amorphous La50Hf28Nb22 oxide by r2SCAN+rVV10 (remark: a learned potential made the glass) -> material density 6.68 g/cc
Bi1 Cl6 Cs1 Mn1 in P312, #149 by r2SCAN+rVV10 -> D_calc 3.30 g/cc, formation energy with respect to competing phases 40 meV per atom, cohesive energy per atom 3.25 eV per atom
As1 Mo3 in Pm3̄n, #223 by r²SCAN -> D_calc 10.02 g/cc, cohesive energy per atom 4.95 eV per atom, density of states at the Fermi energy 0.565 per eV per atom
CdBeS2 in I-42d by r2SCAN+rVV10 -> D_calc 4.09 g/cc, formation energy with respect to competing phases 29 meV per atom, cohesive energy per atom 3.82 eV per atom